Calculated properties

tetragonal Al15Au3Cu2Y5 (I4mm) / r2SCAN / imaginary part of the dielectric constant due to interband transitions at 3 eV 18 / imaginary part of the dielectric constant due to interband transitions at 5 eV 6.7
alpha-CaH2, calculated at 300 K / r2SCAN / phonon frequency at which cumulative κ_lat reaches 50% of the total 123 cm-1 / phonon frequency at which cumulative κ_lat reaches 90% of the total 211 cm-1
HfTiRuIr (F-43m) / r2SCAN / bare plasma frequency ω_pl 4.80 eV / root-mean-square Fermi velocity 4.30 ×10⁵ m/s / λ × ρ_0 9.96 ×10⁻¹⁶ Ω m² / degree of transport spin polarisation 37 %
Sr2BN2F (Pnma), electrons / HSE06 with spin–orbit coupling / peak thermoelectric power factor per relaxation time at 300 K for a thermopower magnitude of 100 μV/K or more 2.8 ×10¹⁰ W/(m K² s) / peak thermoelectric power factor per relaxation time at 600 K for a thermopower magnitude of 100 μV/K or more 7.9 ×10¹⁰ W/(m K² s) / peak thermoelectric power factor per relaxation time at 900 K for a thermopower magnitude of 100 μV/K or more 20 ×10¹⁰ W/(m K² s)
cubic NiPtC6N6 (Fm-3m), calculated at 300 K / r2SCAN / κ-weighted median phonon speed 3.6 km s⁻¹
ScNi4Si (Cmmm) / r2SCAN / modulus of rigidity 86.3 GPa / Young's modulus E 224 GPa / Poisson's ratio 0.30 / mass density 6.82 g/cm³ / hydrostatic bulk modulus 183 GPa / A^U 0.17
trigonal Hf3S4SeTe (P3m1), +0.8% isotropic strain within the (0001) plane / rev-vdW-DF2 / V/N 23.9 Å³ per atom
Ca2FeAuN (P4/mmm) / r2SCAN / V/N 18.4 Å³ per atom
rhombohedral SnGe3S2Se2 (R3m), neutral antisite Sn on the Ge sublattice (site 2 of 3), supercell size: 32 atoms / PBEsol / calculated energy gap between occupied and unoccupied states 0.058 eV
monoclinic In2IrLa8 (C2/m) / r2SCAN / average atomic basin volume of lanthanum from Bader analysis 29.3 Å³ / average atomic basin volume of iridium from Bader analysis 34.6 Å³ / average atomic basin volume of indium from Bader analysis 40.4 Å³
cubic IrNi8S8 (Fm-3m) / r2SCAN / absorption cross section per particle volume (C_abs/V) for a small sphere immersed in water, 400 to 700 nm 21 μm²/μm³ / absorption cross section per particle volume (C_abs/V) for a small sphere immersed in water, 700 to 1350 nm 7.1 μm²/μm³
monoclinic C6H10CdCl4N2 (P21/c) / r2SCAN+rVV10 / V_zz at the N nucleus 2.45 ×10²¹ V/m² / (V_xx − V_yy)/V_zz at the N site 0.05 / N quadrupolar coupling constant C_Q (absolute value) 1.21 MHz / maximum nitrogen nuclear quadrupole resonance (NQR) frequency 0.924 MHz / V_zz at the Cd nucleus -6.78 ×10²¹ V/m² / (V_xx − V_yy)/V_zz at the Cd site 0.17
Cs2TlNiOF5 (I4mm) / r2SCAN+U / energy above the ground-state hull 108 meV atom⁻¹ / mass density 6.18 g/cm³ / formation energy with SOC -2.231 eV per atom
cubic GaZr3 (Pm-3m) / r2SCAN / average atomic basin volume of zirconium from Bader analysis 19.1 Å³ / average atomic basin volume of gallium from Bader analysis 24.8 Å³
orthorhombic BiLi2Rb (Pmmn) / r2SCAN+rVV10 / magnetization M 0.00 Bohr magnetons per atom
hexagonal Bi2Sn6Ru (P-62m) / r2SCAN+rVV10 / imaginary part of the dielectric constant due to interband transitions at 3 eV 21 / imaginary part of the dielectric constant due to interband transitions at 5 eV 6.0
rhombohedral Ga4ZnAs4S (R3m), neutral vacant Ga site, Wyckoff 3a, (x, y, z) = (0, 0, 0.4), Ga-rich chemical potentials / r2SCAN / formation energy without structural relaxation 3.83 eV
orthorhombic AlGa2PSb2 (Imm2) / HSE06 / lowest Γ-point phonon frequency excluding acoustic modes (imaginary reported as negative) 63.34 cm-1
monoclinic Sn3Ba2Ge2 (C2/m) / r2SCAN / bare conduction-electron plasma energy E_p 2.98 eV / lowest principal unscreened plasma frequency 1.55 eV / position of the lowest plasmon resonance 11.35 eV / total solar absorptance of an opaque surface 49 % / VLT (10 nm film) 25 % / hyperbolic bandwidth 0.00 eV
monoclinic Mg2Ge3ZnS6 (P2/m), at a pressure of 6 GPa / r2SCAN / a 6.302 Å / lattice constant b 3.645 Å / unit-cell parameter c 8.929 Å / mass density 4.244 g/cm³ / average nearest-neighbour interatomic distance 2.564 Å / shortest bond length from S to its first coordination sphere 2.556 Å
Pb2PtF8 (C2/m) / r2SCAN / m_e*[010] 0.37 m0 / a-axis electron effective mass 0.91 m0
YB3O6 (Ibam), Zr on Y's site / r2SCAN with HSE06 band edges / (+1/0) CTL above the VBM 4.44 eV / (+1/0) CTL below the CBM 2.49 eV
orthorhombic AgKCsSb (Ama2), (110) face, 12.8-Å-thick slab / PET-OMat-S (machine-learned potential) / surface energy γ 0.37 J/m2
orthorhombic PtLu2 (Pnma) / r2SCAN / Lu 5d orbital occupancy per atom 2.1 / band center ε_5d − E_F of occupied Lu states -2.26 eV / Lu 4f orbital occupancy per atom 14 / band center ε_4f − E_F of occupied Lu states -4.98 eV / Pt 5d orbital occupancy per atom 8.9 / band center ε_5d − E_F of occupied Pt states -3.75 eV